We ran r2SCAN+rVV10 on RhCo<sub>3</sub>Se<sub>8</sub> (C2/m, monoclinic) and found that its ε<sub>2</sub>^inter(0.5 eV) is 37, its ε<sub>2</sub>^inter(0.75 eV) is 26, its ε<sub>2</sub>^inter(1 eV) is 27, its ε<sub>2</sub>^inter(1.25 eV) is 22, its ε<sub>2</sub>^inter(1.5 eV) is 17 and its ε<sub>2</sub>^inter(2 eV) is 17.